Computed values

monoclinic BiAu2SrSb (P2_1/m) / r²SCAN+rVV10 / shortest Au–Sb distance 2.64 angstrom / shortest Au–Bi distance 2.94 angstrom / shortest Sr–Au distance 3.22 angstrom
hexagonal Al3RhSc3Si2 (P-62m) / r²SCAN / ratio of absorption cross-section to particle volume for a small sphere suspended in water at wavelengths of 400 to 700 nm 11 μm²/μm³ / ratio of absorption cross-section to particle volume for a small sphere suspended in water at wavelengths of 700 to 1350 nm 4.0 μm²/μm³
Ni3Sn-type Mg0.75Cd0.25 / LAK / lattice parameter along the a axis 6.303 angstrom / lattice parameter c 5.100 angstrom; vs experiment: a = 6.26, c = 5.07 Å (D0_19, phase below 160 °C)
permingeatite (Cu3SbSe4) / r²SCAN+D4 / elastic modulus C33 86.9 GPa / elastic modulus C44 33.1 GPa / elastic modulus C66 31.5 GPa